Computed values

When the (111) surface of Mg3Ru2 (space group P4132) (ending in 3 Mg over 3 Ru) is calculated with r²SCAN, the work function φ is 4.0 eV.

We ran r²SCAN on the (2 1 0) surface of VNiGe (space group Pnma) (terminated by Ge over V) and found that its work function φ is 4.8 eV.

We ran r²SCAN on the (1 1 1) surface of Sc2RuPt (space group Fm-3m) and found that its work function φ is 3.8 eV.

We ran TASK on the (0001) surface of D019 Co3Pt (film thickness 8.2 Å) and found that its work function φ is 4.5 eV.

When the (0 0 1) surface of VMn2NiP2 (space group Pmc2_1) (terminated by a half-occupied layer of V over Mn) is calculated with r²SCAN, the work function φ is 3.5 eV.

When the (051) surface of WPt2 (space group Immm) is calculated with r²SCAN, the work function φ is 5.3 eV.

When the (10-10) surface of TaMoFe4 (space group P-3m1) (film thickness 8.1 Å) is calculated with r²SCAN (remark: doubtful), the work function φ is 4.4 eV.

We ran GGA-PBEsol on the (11-20) surface of YRh2PdGa4 (space group R-3m) (film thickness 8.4 Å) and found that its work function φ is 4.4 eV.

When the (1 0 0) surface of Y2FeGaC (space group P4/mmm) (terminated by YGa over YFeC) is calculated with r²SCAN, the work function φ is 3.7 eV.

When the (1 0 0) surface of Re2P (space group Pnma) is calculated with r²SCAN, the work function φ is 5.1 eV.

We ran r²SCAN on the (0001) surface of TaNb2B6 (space group P6/mmm) (ending in Nb over 2 B and Nb) and found that its work function φ is 4.5 eV.

We ran MS-PBEl on the (1 1 0) surface of Y2SiS (space group I4_1/amd) (film thickness 9.9 Å) and found that its work function φ is 3.5 eV.